When BaO8Sr (C2) is calculated with PBEsol, the conventional cell volume is 258.9 Å³ and the number of formula units Z is 2.
We ran r2SCAN+rVV10 on Ba3N3Y (P21/c) and found that its conventional cell volume is 651.8 Å³ and its number of atoms in the cell is 28.
We ran r2SCAN+rVV10 on antiperovskite AuCa3N and found that its conventional cell volume is 109.5 Å³ and its number of atoms in the cell is 5.
When Bi2IO4Yb (P4/mmm) is calculated with PBEsol, the conventional cell volume is 142.2 Å³ and the number of atoms in the cell is 8.